Computed values

r²SCAN+rVV10 predicts that CaLa2P [R-3m] has a cell volume (hexagonal axes) of 435.2 Å³, a number of formula units Z of 3 and a volume per atom of 36.27 Å³.

DFT-PBEsol gives BaZnF4 [R-3m] a volume of the unit cell (hexagonal axes) of 267.1 Å³ and a number of formula units Z of 3.

DFT (r2SCAN) gives K7LaIrTa7O24 [F222] a volume of the unit cell (160 atoms) of 2035 Å³.

DFT (r2SCAN) predicts that BaMgTaN3 [Imm2] has a unit-cell volume of 174.0 Å³ and a number of formula units Z of 2.

DFT (r2SCAN) predicts that K2HSCl [P21/m] has a cell volume (Z = 2) of 264.7 Å³.

r²SCAN+rVV10 predicts that PtTi2Se6 [C2/m] has a unit cell volume of 407.5 Å³, a number of atoms in the cell of 18 and a volume per atom of 22.64 Å³.

TPSS predicts that V2NbMoSi4 [Pmm2] has a cell volume of 112.8 Å³, a number of formula units Z of 1 and a volume per atom of 14.11 Å³.

DFT-PBEsol predicts that LaNbS4 [C2/c] has a unit cell volume (Z = 4) of 543.1 Å³.

DFT-PBEsol predicts that lautite (CuAsS) has a unit cell volume of 226.3 Å³, a number of atoms in the cell of 12 and a volume per atom of 18.86 Å³.

mBEEF gives Y3LuSi4 [Cm] a volume of the conventional unit cell of 677.3 Å³ and a number of formula units Z of 4.

PET-OMat-S (machine-learned potential) predicts that WMoRuCo5 [Amm2] has a unit cell volume of 192.4 Å³ and a number of atoms in the cell of 16.

hybrid DFT (HSE06) predicts that CsAg2P [I41/amd] has a unit cell volume (16 atoms) of 551.0 Å³.

DFT (r2SCAN) gives ScVO4 [P2/c] a unit cell volume of 123.0 Å³ and a number of formula units Z of 2.

DFT (r2SCAN) predicts that Ba2Hf2ZrO8 [C2/m] has a unit cell volume (Z = 2) of 426.8 Å³ and a volume per atom of 16.42 Å³.

DFT-PBEsol predicts that NiRhAl2 [P4/mmm] has a unit cell volume of 49.93 Å³, a number of atoms in the cell of 4 and a volume per atom of 12.48 Å³.

r²SCAN+rVV10 predicts that Cs6SeI4 [R-3c] has a unit cell volume (hexagonal axes) of 3466 Å³ and a number of atoms in the cell of 66.

DFT-PBE predicts that TiVF6 [P-31c] has a cell volume of 210.9 Å³ and a number of atoms in the cell of 16.

Stillinger-Weber (force field) gives CdHg3STe3 [Amm2] a cell volume V of 501.5 Å³ and a number of formula units Z of 2.

DFT (r2SCAN) predicts that K4NaAlO4 [Pban] has a volume of the unit cell of 346.0 Å³ and a number of atoms in the cell of 20.

r²SCAN+D3(BJ)-ATM predicts that Ru2Ga2Ge [P-3m1] has a volume of the conventional unit cell of 76.80 Å³ and a number of atoms in the cell of 5.

r²SCAN+D3(BJ) gives HfSSe [C2/m] a unit-cell volume of 285.6 Å³ and a number of formula units Z of 4.

MACE-MPA-0 (machine-learned potential) gives CsPdH3 [P63/mmc] a cell volume (Z = 2) of 173.4 Å³.

r²SCAN+rVV10 gives Tl3SbTe3 [R3m] a unit-cell volume (hexagonal axes, Z = 3) of 744.5 Å³.

PET-MAD-S 1.6 (machine-learned potential) gives TiPd2Au4 [C2/m] a unit cell volume (14 atoms) of 230.1 Å³.